bcc elemental sodium | WC | conventional cell volume (2 atoms) 73.80 Å³
β-PtO2 (Pnnm) | HSE06 hybrid DFT | conventional cell volume 63.36 Å³ | number of formula units Z 2
BrCl3CsCu2Rb (Cm) | r2SCAN meta-GGA | conventional cell volume (16 atoms) 454.4 Å³ | volume per atom 28.40 Å³
Li7Fe2O2Cl8 (R-3m) | r²SCAN+U+rVV10 | conventional cell volume (hexagonal axes) 893.2 Å³ | number of atoms in the cell 57
AlAs6BGa4 (Cm) | DFT (PBEsol) | conventional cell volume 505.6 Å³ | number of atoms in the cell 24
Cl7FrPu2 (Cmmm) | r²SCAN+U | conventional cell volume (20 atoms) 675.8 Å³ | volume per atom 33.79 Å³
AgBa2F12Ni3 (C2/m) | r²SCAN+U | conventional cell volume (36 atoms) 509.8 Å³
B6Ti2W (P6/mmm) | DFT (PBE) | conventional cell volume 77.31 Å³ | number of atoms in the cell 9